{"formula": "Cs3BiSe3", "sg": "P213", "xc": "HSEsol", "magnetic moment [μB per atom]": 0.0}
{"formula": "SnO", "sg": "Pmn2_1", "case": "nanosheet, thickness of 3 layers", "xc": "PET-OMAD-S+D3(BJ) (machine-learned potential)", "cleavage energy [J/m²]": 0.6}
{"formula": "Mg3BiPAs2", "sg": "P-6m2", "case": "at 1 GPa", "xc": "PET-OMAD-S+D3(BJ) (machine-learned potential)", "lowest optical phonon at the zone centre (negative if imaginary) [cm⁻¹]": -32.82}
{"formula": "GeSe", "case": "sheet, -3% biaxial strain in its plane", "xc": "PBEsol+SOC", "remark": "doubtful: the k-points may have missed a band edge, or a crossing of bands", "theoretical smallest direct gap [eV]": 0.639}
{"formula": "Sr2CrWO6", "sg": "I4/mmm", "xc": "r²SCAN", "density [g/cm³]": 7.00, "cohesive energy [eV/atom]": 6.02, "states at Fermi level [per eV per atom]": 0.19}
{"formula": "TiWCo6", "sg": "P-6m2", "xc": "GGA-PBEsol", "volume [Å³ per atom]": 11}
{"formula": "MgRhH2", "sg": "P4/mmm", "xc": "r²SCAN", "formation energy [eV per atom]": -0.4}
{"formula": "CsKLiGaF6", "sg": "F-43m", "xc": "GGA-PBEsol", "magnetic moment [μB per atom]": 0.0}